First-principles data

Within Boltzmann equation in PET-MAD, on a structure that the potential relaxed and DFT didn't, trigonal Au1 Co2 Na1 O4 (space group P-3m1) (temperature: 300) is found to have a mean phonon thermal conductivity κ_ph at 300 K from the Peierls-Boltzmann equation with a learned interatomic potential of 43.99 W/mK, a largest eigenvalue of the κ_l tensor at 300 K (MLIP + BTE) of 61.96 W/mK, a LTC in the most thermally resistive direction at 300 K from the phonon Boltzmann equation with MLIP force constants of 8.04 W/mK, a MLIP-based Boltzmann-transport lattice thermal conductivity anisotropy (highest/lowest direction) at 300 K of 7.71, an average lattice thermal conductivity without isotope scattering at 300 K from the Boltzmann transport equation with a machine-learned interatomic potential of 44.02 W/mK and an average phonon linewidth-to-frequency ratio at 300 K from the Boltzmann transport equation with a machine-learned interatomic potential of 0.6 %.
Within DFT (r2SCAN), trigonal Li2 Mg2 O9 W2 (space group P-3c1) is found to have a density of 6.11 g/cm3, an energy relative to the most stable decomposition products of 34 meV per atom and an E_coh of 5.76 eV per atom.